{"formula": "NiFe", "sg": "Pmmn", "xc": "DFT-r2SCAN", "net magnetic moment [μB/formula unit]": 3.41}
{"formula": "Zr3CN2", "sg": "P-3m1", "xc": "DFT-r2SCAN", "total magnetic moment per formula unit [μB]": 0.00}